First-principles data

| Compound | Space group | System | Functional | Result |
|---|---|---|---|---|
| Ca5VN5 | Pbcm | - | a photodiode's simulation (drift-diffusion, with HSE06's gap and AMSET on r2SCAN's bands) | photodiode bandwidth 2.03 GHz; bandwidth-efficiency product 2.03 GHz; saturation current density 186.1 A/cm²; quantum efficiency at 355 nm 100 % |
| Y3Cu2Ga | P4/mmm | - | DFT-r2SCAN | resistivity times mean free path along worst axis 18.5 ×10⁻¹⁶ Ω m² |
| CdPdF6 | R-3 | F self-interstitial | DFT-HSE06 | transition level above valence band (0/-1) 2.43 eV; transition level below conduction band (0/-1) 1.65 eV |
| Mg5Rh6Sn | C2/m | - | rev-vdW-DF2 | density of states within about 0.4 eV of the Fermi level 0.504 states/eV per atom |